HSEsol run on AlHfInTi (space group P4mm) finished: lowest optical phonon frequency at Γ (imaginary shown as negative) = 97.81 cm⁻¹